SrPdIn₄ in No. 63 / r2SCAN / total magnetic moment: 0.00 μB per formula unit
La₃YO₆ in No. 156 / r2SCAN / total magnetic moment: 0.00 μB per formula unit
YBe₃As₃ in No. 148 / r2SCAN+rVV10 / total magnetic moment: 0.00 μB per formula unit
RhPdB in No. 43 / r2SCAN / total magnetic moment: 0.00 μB per formula unit
hexagonal Sc₃In in No. 194 / rev-vdW-DF2 / total magnetic moment: 1.35 μB per formula unit
TiNb₃ in No. 225 / PBE / total magnetic moment: 0.00 μB per formula unit
YRu₃B₂ in No. 191 / PBEsol / total magnetic moment: 0.00 μB per formula unit
CaLa₂MnO₆ in No. 148 / vdW-DF-cx (remark: other calculations of this phase find no net moment) / total magnetic moment: 3.0 μB per formula unit
Sb2CrS6 in C2/m / r2SCAN+rVV10 (remark: other calculations of this phase find no net moment) / total magnetic moment: 2.47 μB per formula unit
MgW₃H₂ in No. 12 / r2SCAN / total magnetic moment: 0.00 μB per formula unit
TlMnF4 in C2/c / PBE / total magnetic moment: 4.00 μB per formula unit
NiO2 in Pa-3 / r2SCAN+U / total magnetic moment: 0.00 μB per formula unit
ScZrTcRu in F-43m / PBEsol / total magnetic moment: 0.00 μB per formula unit
ZnBe31O32 in Fmm2 / r2SCAN / total magnetic moment: 0.00 μB per formula unit
Ba₂MnN₄ in No. 69 / r2SCAN (remark: doubtful: two programs disagree under PBEsol; another spin order may be lower) / total magnetic moment: 1.00 μB per formula unit
Sr₄Zr₃TiO₁₂ in No. 2 / r2SCAN / total magnetic moment: 0.00 μB per formula unit